compound & space group & case & theory & result \\
\hline
ZnAlON & Pca21 & electrons & r2SCAN+SOC & thermopower at 600 K for a doping level of 1e+18 cm⁻³ -423 uV/K; thermopower at 600 K for a doping level of 1e+19 cm⁻³ -231 uV/K; thermopower at 600 K for a doping level of 1e+20 cm⁻³ -81 uV/K \\
CdC$_4$N$_2$H$_4$Cl$_2$ & C2/m & N-site vacancy, chemical potentials set by the host's decomposition products & r2SCAN+rVV10 with HSE06 band edges & formation energy with the Fermi level at midgap 1.66 eV \\